Formula	Space group	Method	Result
Mg<sub>2</sub>PtAl	P6<sub>3</sub>/mmc	OFR2	unit cell volume (8 atoms) 139.3 Å³
KAlSeTe	P21	PBEsol	volume of the unit cell 502.1 Å³; number of formula units Z 4; volume per atom 31.38 Å³
Cu<sub>2</sub>ZnSiTe<sub>4</sub>	I-4	r²SCAN+rVV10	unit-cell volume 419.5 Å³; number of atoms in the cell 16
CsLi<sub>2</sub>Bi	R-3m	r²SCAN+rVV10	cell volume V (hexagonal axes) 401.9 Å³; number of formula units Z 3
PbI<sub>2</sub>	I4<sub>1</sub>/amd	PBE	conventional cell volume 595.7 Å³; number of formula units Z 4
Mn3Fe5Co	Imm2	MEAM (force field)	volume of the unit cell (Z = 2) 212.7 Å³; volume per atom 11.81 Å³
LuNbSi	P4/nmm	PET-MAD-S 1.6 (machine-learned potential)	volume of the conventional unit cell (Z = 2) 117.3 Å³
Ir<sub>5</sub>Au	Cmmm	r2SCAN	volume of the unit cell (12 atoms) 177.7 Å³